Simulation summary

GdHI (P6̄m2, #187) / r2SCAN / conventional cell volume (3 atoms) 66.45 Å³
CO2 (Pbcn) / r2SCAN+D3(BJ) (remark: doubtful: two programs disagree under rVV10) / conventional cell volume 171.2 Å³ / number of formula units Z 4